Computed values

| compound | symmetry | functional | result |
|---|---|---|---|
| TaPd3 | P6_3/mmc | PET-OMat-S (machine-learned potential) | unit-cell volume (Z = 2) 124.3 Å³ |
| LaBi2O4I | P4/mmm | DFT (PBEsol) | unit cell volume (Z = 1) 152.3 Å³; volume per atom 19.04 Å³ |
| Mg6CuAg | I4/mmm | HISS+SOC | unit cell volume 318.9 Å³; number of atoms in the cell 16 |
| CdHgTe2 | R3m | HISS | cell volume V (hexagonal axes) 832.0 Å³; number of formula units Z 6 |